Cs4HTeBr in I4mm, no. 107 | r2SCAN+rVV10 shifted to the HSE06 gap | threshold energy for direct absorption of 1 per micrometer 2.81 eV | calculated blueshift of the absorption onset from the bandgap 0.05 eV | threshold energy for direct absorption of 10 per micrometer 3.71 eV | 589 nm absorption coefficient due to k-conserving transitions 0.00 per μm | limiting efficiency of a 0.5-micrometre-thick solar cell based on the direct absorption spectrum 6.5 %
Cs2UI2Br4 in I4/mmm, no. 139 | r2SCAN+U shifted to the HSE06 gap | threshold energy for direct absorption of 1 per micrometer 3.03 eV | calculated blueshift of the absorption onset from the bandgap 0.04 eV | threshold energy for direct absorption of 10 per micrometer 5.00 eV | 589 nm absorption coefficient due to k-conserving transitions 0.00 per μm | limiting efficiency of a 0.5-micrometre-thick solar cell based on the direct absorption spectrum 2.6 %
LiSeH in Ama2 | r2SCAN shifted to the HSE06 gap | threshold energy for direct absorption of 1 per micrometer 3.95 eV | calculated blueshift of the absorption onset from the bandgap 0.18 eV | threshold energy for direct absorption of 10 per micrometer 5.93 eV | 589 nm absorption coefficient due to k-conserving transitions 0.00 per μm | limiting efficiency of a 0.5-micrometre-thick solar cell based on the direct absorption spectrum 0.2 %
Zn2P2S6 in C2/m, no. 12 | r2SCAN+rVV10 shifted to the HSE06 gap | threshold energy for direct absorption of 1 per micrometer 3.64 eV | calculated blueshift of the absorption onset from the bandgap 0.46 eV | threshold energy for direct absorption of 10 per micrometer 4.30 eV | 589 nm absorption coefficient due to k-conserving transitions 0.00 per μm | limiting efficiency of a 0.5-micrometre-thick solar cell based on the direct absorption spectrum 0.6 %
Sr5Co2F16 in Ccce, no. 68 | r2SCAN+U shifted to the HSE06 gap | threshold energy for direct absorption of 1 per micrometer 4.50 eV | calculated blueshift of the absorption onset from the bandgap 0.33 eV | threshold energy for direct absorption of 10 per micrometer 5.24 eV | 589 nm absorption coefficient due to k-conserving transitions 0.00 per μm | limiting efficiency of a 0.5-micrometre-thick solar cell based on the direct absorption spectrum 0.0 %
BeInVF6 in P1, no. 1 | r2SCAN+U+rVV10 shifted to the HSE06 gap | threshold energy for direct absorption of 1 per micrometer 2.99 eV | calculated blueshift of the absorption onset from the bandgap 0.00 eV | 589 nm absorption coefficient due to k-conserving transitions 0.00 per μm | limiting efficiency of a 0.5-micrometre-thick solar cell based on the direct absorption spectrum 3.9 %
RbSbH2Cl8 in P-1 | r2SCAN+rVV10 shifted to the HSE06 gap | threshold energy for direct absorption of 1 per micrometer 3.59 eV | calculated blueshift of the absorption onset from the bandgap 0.20 eV | threshold energy for direct absorption of 10 per micrometer 4.29 eV | 589 nm absorption coefficient due to k-conserving transitions 0.00 per μm | limiting efficiency of a 0.5-micrometre-thick solar cell based on the direct absorption spectrum 0.9 %
C3H6NO5PZn in P21/c, no. 14 | r2SCAN+rVV10 shifted to the HSE06 gap | threshold energy for direct absorption of 1 per micrometer 6.75 eV | calculated blueshift of the absorption onset from the bandgap 0.17 eV | threshold energy for direct absorption of 10 per micrometer 7.13 eV | 589 nm absorption coefficient due to k-conserving transitions 0.00 per μm | limiting efficiency of a 0.5-micrometre-thick solar cell based on the direct absorption spectrum 0.0 %
CaBi4Si3O13 in P63, no. 173 | r2SCAN shifted to the HSE06 gap | threshold energy for direct absorption of 1 per micrometer 4.89 eV | calculated blueshift of the absorption onset from the bandgap 0.17 eV | threshold energy for direct absorption of 10 per micrometer 5.04 eV | 589 nm absorption coefficient due to k-conserving transitions 0.00 per μm | limiting efficiency of a 0.5-micrometre-thick solar cell based on the direct absorption spectrum 0.0 %
Cs2UF6 in Immm, no. 71 | r2SCAN+U shifted to the HSE06 gap | threshold energy for direct absorption of 1 per micrometer 4.71 eV | calculated blueshift of the absorption onset from the bandgap 1.18 eV | threshold energy for direct absorption of 10 per micrometer 7.19 eV | 589 nm absorption coefficient due to k-conserving transitions 0.00 per μm | limiting efficiency of a 0.5-micrometre-thick solar cell based on the direct absorption spectrum 0.0 %
KAg2IrCl6 in R-3 | r2SCAN+rVV10 shifted to the HSE06 gap | threshold energy for direct absorption of 1 per micrometer 3.76 eV | calculated blueshift of the absorption onset from the bandgap 0.08 eV | threshold energy for direct absorption of 10 per micrometer 5.37 eV | 589 nm absorption coefficient due to k-conserving transitions 0.00 per μm | limiting efficiency of a 0.5-micrometre-thick solar cell based on the direct absorption spectrum 0.4 %
CeMo2SbO9 in C2/c, no. 15 | r2SCAN+U shifted to the HSE06 gap | threshold energy for direct absorption of 1 per micrometer 2.86 eV | calculated blueshift of the absorption onset from the bandgap 0.11 eV | threshold energy for direct absorption of 10 per micrometer 5.28 eV | 589 nm absorption coefficient due to k-conserving transitions 0.00 per μm | limiting efficiency of a 0.5-micrometre-thick solar cell based on the direct absorption spectrum 5.4 %
RbMgScCl6 in P-31c, no. 163 | r2SCAN+rVV10 shifted to the HSE06 gap | threshold energy for direct absorption of 1 per micrometer 5.80 eV | calculated blueshift of the absorption onset from the bandgap 0.02 eV | threshold energy for direct absorption of 10 per micrometer 5.83 eV | 589 nm absorption coefficient due to k-conserving transitions 0.00 per μm | limiting efficiency of a 0.5-micrometre-thick solar cell based on the direct absorption spectrum 0.0 %
FrCuF3 in I4/mcm, no. 140 | r2SCAN shifted to the HSE06 gap | threshold energy for direct absorption of 1 per micrometer 5.09 eV | calculated blueshift of the absorption onset from the bandgap 0.13 eV | threshold energy for direct absorption of 10 per micrometer 5.22 eV | 589 nm absorption coefficient due to k-conserving transitions 0.00 per μm | limiting efficiency of a 0.5-micrometre-thick solar cell based on the direct absorption spectrum 0.0 %
Ra2(NO3)(OH)3 in P-62m | r2SCAN shifted to the HSE06 gap | threshold energy for direct absorption of 1 per micrometer 4.88 eV | calculated blueshift of the absorption onset from the bandgap 0.56 eV | threshold energy for direct absorption of 10 per micrometer 6.81 eV | 589 nm absorption coefficient due to k-conserving transitions 0.00 per μm | limiting efficiency of a 0.5-micrometre-thick solar cell based on the direct absorption spectrum 0.0 %
Rb3AgMn2Br8 in P-3m1, no. 164 | r2SCAN+U+rVV10 shifted to the HSE06 gap | threshold energy for direct absorption of 1 per micrometer 4.28 eV | calculated blueshift of the absorption onset from the bandgap 0.60 eV | threshold energy for direct absorption of 10 per micrometer 5.04 eV | 589 nm absorption coefficient due to k-conserving transitions 0.00 per μm | limiting efficiency of a 0.5-micrometre-thick solar cell based on the direct absorption spectrum 0.0 %